Compound, Space group, Functional, Electrical resistivity along the a axis at room temperature [μΩ cm], ρ (I ∥ c) at room temperature [μΩ cm]
ThPd2Si2, I4/mmm, r²SCAN, 25, 12